Computed values

Formula & Space group & System & Theory & Result \\
\hline
LiLuCl4 & I41/a, No. 88 & - & HSE06 & calculated direct gap Eg,dir 6.312 eV; median of the energy distribution of optical transitions 10.75 eV \\
InAl2AsSb2 & Imm2, No. 44 & (010) surface, 6.5 Å slab & HSE06 & calculated direct gap Eg,dir 0.991 eV \\
Na3PSe4 & Pmn21 & on the lattice of Ag3PSe4 & PBEsol & calculated direct gap Eg,dir 1.323 eV \\
In2Ga3P4Sb & R3m, No. 160 & - & PBE0 & calculated direct gap Eg,dir 1.009 eV \\
tetragonal CsPbBr3 & - & (001)-plane biaxial strain: -1.2% & optB86b-vdW & calculated direct gap Eg,dir 1.796 eV \\
Ti3ZrO8 & P-42m, No. 111 & - & evGW@r²SCAN & calculated direct gap Eg,dir 4.893 eV \\
B2NP & P-4m2, No. 115 & +2% [001] uniaxial strain, lateral dimensions fixed & HSE03 & calculated direct gap Eg,dir 1.238 eV \\
LaCuO2 & P63/mmc, No. 194 & - & PBE0 & calculated direct gap Eg,dir 4.739 eV \\